DFT results

Formula & Symmetry & Case & Functional & δIS (Np, rel. to NpAl₂) [mm/s] \\
\hline
NaNpSn₂I₈ & P2/m & 237Np Mössbauer spectrum & r²SCAN & 28 \\
Na₂TlNpBr₆ & R3 & 237Np Mössbauer spectrum & r²SCAN & 29 \\